First-principles data

crystal  symmetry  theory  result
Cr2RhPt  No. 119  r2SCAN + spin-orbit coupling  orbital moments (spins along c, Rh) 0.036 μB; orbital moments (spins along c, Pt) -0.050 μB; orbital moments (spins along a, Rh) 0.039 μB
YCuMnTe3  Cmcm  r2SCAN + spin-orbit coupling  orbital moments (spins along b, Cu) 0.003 μB; orbital moments (spins along c, Cu) 0.004 μB
Mo2NiPd6  Fmmm  r2SCAN + spin-orbit coupling  orbital moments (spins along c, Ni) 0.050 μB; orbital moments (spins along b, Ni) 0.051 μB
MnCoP2  No. 11  r2SCAN + spin-orbit coupling  orbital moments (spins along b, Co) 0.003 μB
MnV2SbO8  No. 65  r2SCAN + spin-orbit coupling  orbital moments (spins along b, Mn) -0.017 μB; orbital moments (spins along b, V) -0.020 μB; orbital moments (spins along c, Mn) -0.015 μB; orbital moments (spins along c, V) -0.019 μB
V2NiPd6  No. 69  r2SCAN + spin-orbit coupling  orbital moments (spins along b, V) 0.013 μB; orbital moments (spins along b, Ni) 0.036 μB; orbital moments (spins along c, Ni) 0.037 μB
Cu2NiPS4  No. 82  r2SCAN + spin-orbit coupling  orbital moments (spins along [1 0.52 0], Ni) 0.046 μB; orbital moments (spins along c, Ni) 0.046 μB
Fe2CoGa  No. 216  r2SCAN + spin-orbit coupling  orbital moments (spins along a, Co) 0.076 μB